Compound; Space group; System; expt.; Theory; Remark; Result
monoclinic CoTi₂S₄; C2/m, no. 12; -; -; DFT-r2SCAN; -; net magnetic moment 0.00 μB/atom
LiF; Fm-3m; -; band gap = 14.2 eV (bulk); DFT-HSE06; -; calculated band gap 11.67 eV
Ga8SbAs7; F-43m; at 600 K; -; DFT-r2SCAN; -; "cubic forces at classical thermal displacements percent of harmonic 22; four phonon percent of heat carrying phonons scattering 17"
triclinic CuCd₂(PO₄)₂; P1̄, no. 2; -; -; DFT-r2SCAN; -; mean electron effective mass 42.00 m_e
monoclinic CaAu₂(SO₄)₄; C2/m, no. 12; at T = 300 K; -; DFT-r2SCAN; -; "frequency below which heat is carried in 100 nm grains (50%) 63 cm-1; frequency below which heat is carried in 100 nm grains (90%) 402 cm-1"
Cr2OSe; P21/m; -; -; DFT-r2SCAN; -; net magnetic moment 0.00 μB/atom
Sr3Hg3Sb4; I-43d; temperature: 300; -; DFT-PBEsol; -; "share of the heat-carrying phonons' scattering that is by four-phonon collisions at 300 K by the Boltzmann equation in PBEsol 10.7 %; free path beyond which half of the heat is carried at 300 K by the Boltzmann equation in PBEsol 24.3 nm"
tetragonal Mg₃ZrRh₄; P4/mmm, no. 123; -; -; DFT-r2SCAN; -; "permittivity at 633 nm (ε1) -1.7; permittivity at 633 nm (ε2) 20"
orthorhombic SrMg₂Al; Cmcm, no. 63; -; -; DFT-r2SCAN; -; "electrons per atom (filled shells, Al 3p) 3.7; band centre from the Fermi level (filled shells, Al 3p) -1.55 eV"
melt-quenched amorphous B₀.₆₆Zr₀.₁₆Al₀.₁₃Si₀.₀₅O₀.₈₃₆N₀.₅₁₃; -; -; -; r2SCAN+rVV10; a learned potential made the glass; "harmonic heat capacity (100 K) 0.229 J/(g K); harmonic heat capacity (150 K) 0.364 J/(g K); harmonic heat capacity (200 K) 0.485 J/(g K); harmonic heat capacity (250 K) 0.590 J/(g K); harmonic heat capacity (300 K) 0.680 J/(g K); harmonic heat capacity (400 K) 0.823 J/(g K)"
tetragonal strontium aluminum tantalate; P4/mmm, no. 123; -; -; DFT-r2SCAN; -; "electrons per atom (filled shells, Al 3p) 0.7; band centre from the valence band top (filled shells, Al 3p) -3.94 eV; electrons per atom (filled shells, Ta 5d) 2.4; band centre from the valence band top (filled shells, Ta 5d) -5.10 eV; electrons per atom (filled shells, O 2p) 5.1; band centre from the valence band top (filled shells, O 2p) -2.96 eV"
tetragonal Rb₂CuNiCl₆; I4/mmm, no. 139; -; -; r2SCAN+U; -; volume 23.9 Å³/atom
orthorhombic Zr₃PdPt₂Zn₂In; Amm2, no. 38; -; -; DFT-r2SCAN; -; "shear modulus 53.2 GPa; Young's modulus 143 GPa; Poisson ratio 0.34; density 10.4 g/cm³; hydrostatic bulk modulus 148 GPa; universal anisotropy index 0.73"
Sn; Cmcm; -; Sn (white, I41/amd): density = 7298 kg/m³, or 7.298 g/cm³ (293 K); DFT-PBEsol; -; "density 7.330 g/cm³; mean distance to the nearest neighbour 3.123 Å; lattice constant a 4.452 Å; lattice constant b 4.455 Å; lattice constant c 5.423 Å; mean distance from the Sn site to its 6 nearest neighbours 3.140 Å"
monoclinic Mg₂BN₂Br; C2/c, no. 15; -; -; DFT-r2SCAN; -; "electron density of states mass 0.35 m_e; effective density of conduction states at 300 K 5.3e+18 per cm³; distance to the next conduction band 2.05 eV; hole mass 2.0 m_e; hole density of states mass 3.8 m_e; effective density of valence states at 300 K 1.9e+20 per cm³"
orthorhombic KNaCaSiS₄; P2₁2₁2, no. 18; -; -; DFT-HSE06; -; calculated band gap 4.46 eV
triclinic C₆H₉N₃O₅; P1̄, no. 2; -; -; r2SCAN+rVV10; -; "electrons per atom (filled shells, N 2p) 3.7; band centre from the valence band top (filled shells, N 2p) -4.92 eV"
orthorhombic Ti₅Si₂Bi; Fmmm, no. 69; Pb substituting for Si, 1 of 8 replaced; -; DFT (LDA); doubtful: it includes the strain energy of another functional's geometry; substitution energy 2.41 eV
tetragonal HfPd₂Ag; P4/mmm, no. 123; (110) facet, 12.0 Å thick film; -; WC; -; work function 4.51 eV
monoclinic AgRhF₄; P2₁/c, no. 14; -; -; DFT-r2SCAN; -; formation energy -1.61 eV/atom
orthorhombic GdRuGe; Pnma, no. 62; -; -; DFT-r2SCAN; -; "electrons per atom (filled shells, Gd 5d) 2.2; band centre from the Fermi level (filled shells, Gd 5d) -2.36 eV; electrons per atom (filled shells, Gd 4f) 7.1; band centre from the Fermi level (filled shells, Gd 4f) -4.86 eV; electrons per atom (filled shells, Ru 4d) 7.4; band centre from the Fermi level (filled shells, Ru 4d) -2.07 eV"
melt-quenched amorphous 60.8Al₂O₃–33.3HfO₂–5.8Y₂O₃ (mol%); -; -; -; r2SCAN+rVV10; a learned potential made the glass; "harmonic heat capacity (100 K) 0.168 J/(g K); harmonic heat capacity (150 K) 0.276 J/(g K); harmonic heat capacity (200 K) 0.370 J/(g K); harmonic heat capacity (250 K) 0.446 J/(g K); harmonic heat capacity (300 K) 0.505 J/(g K); harmonic heat capacity (400 K) 0.585 J/(g K)"
hexagonal Y₃Sc₃ReTe₂; P6̄2m, no. 189; -; -; DFT-r2SCAN; -; "field gradient Vzz (Re) 19.4 ×10²¹ V/m²; field gradient's asymmetry (Re) 0.00; quadrupole coupling size (Re) 909 MHz; highest NQR line (Re) 273 MHz; field gradient Vzz (Te) -7.48 ×10²¹ V/m²; field gradient's asymmetry (Te) 0.00"
Bi (0001) bonded to Sc₂Si₂O₇ (110); -; -; -; r2SCAN+rVV10 with HSE06 band edges; -; electron barrier 2.15 eV